| compound | symmetry | method | result |
|---|---|---|---|
| AcLaO2Te | No. 65 | r2SCAN, averaged at 300 K | mean hole mass 0.80 mₑ |
| BeKSb | No. 129 | a calculation of effective masses (r2SCAN on HSE06's structure, without spin-orbit coupling) | mean hole mass 0.33 mₑ; density-of-states mass of the electrons 0.60 mₑ; electron mass in the lightest direction 0.23 mₑ; electron mass in the heaviest direction 5.80 mₑ; electrons' distance to the next band at their edge 1.15 eV; density-of-states mass of the holes 1.88 mₑ |
| 2H-MoTe2 | P63/mmc | r2SCAN+rVV10, averaged at 300 K | mean hole mass 1.35 mₑ |
| AgCl5PdRb2 | No. 65 | a calculation of effective masses (r2SCAN on HSE06's structure, without spin-orbit coupling) | mean hole mass 2.64 mₑ; density-of-states mass of the electrons 5.14 mₑ; electron mass in the lightest direction 0.75 mₑ; electrons' distance to the next band at their edge 3.35 eV; density-of-states mass of the holes 8.35 mₑ; hole mass in the lightest direction 0.89 mₑ |
| BrCl4Ge | No. 147 | r2SCAN, averaged at 300 K | mean hole mass 6.54 mₑ |
| I2Si | No. 166 | r2SCAN+D4, averaged at 300 K | mean hole mass 1.07 mₑ |
| Ca5N6Si2 | No. 12 | r2SCAN, averaged at 300 K | mean hole mass 1.71 mₑ |
| CsHgI6Sc | No. 10 | r2SCAN, averaged at 300 K | mean hole mass 1.35 mₑ |